Task: estimate the r2SCAN result for monoclinic Gd3(BO3)2F3 (space group C2/c).
Answer: unit-cell volume 647.9 Å³ and number of atoms in the cell 56

Task: estimate the r2SCAN result for cubic Hf4BN3 (space group Pm-3m).
Answer: unit-cell volume (Z = 1) 96.64 Å³